Computed values

RbCuMnTe2 in I-4m2 by PBEsol (remark: other calculations of this phase find no net moment) → total magnetic moment 4.94 μB per formula unit
CrGeO4 in Cmmm by r2SCAN+U → total magnetic moment 2.00 μB per formula unit
RhIr8Pt in P4/m by r2SCAN → total magnetic moment 0.00 μB per formula unit
tetragonal LaOCl in P4/nmm by r2SCAN → total magnetic moment 0.00 μB per formula unit
NbMoMn3P5 in P63mc by r2SCAN+rVV10 (remark: the magnetic order is undecided) → total magnetic moment 2.66 μB per formula unit
cementite-type Pd3Si by r2SCAN → total magnetic moment 0.00 μB per formula unit
MnPd2Cu in I4/mmm by r2SCAN → total magnetic moment 0.00 μB per formula unit
Ac3Ga2CrO9 in P-3m1 by r2SCAN+U → total magnetic moment 0.00 μB per formula unit
Li2Ni23O24 in P2/m by r2SCAN → total magnetic moment 2.00 μB per formula unit
SrIn2As2 in P63/mmc by r2SCAN → total magnetic moment 0.00 μB per formula unit
SrGa3 in Cmcm by r2SCAN+rVV10 → total magnetic moment 0.00 μB per formula unit
V2SiO4 in Fd-3m by r2SCAN+U → total magnetic moment 0.00 μB per formula unit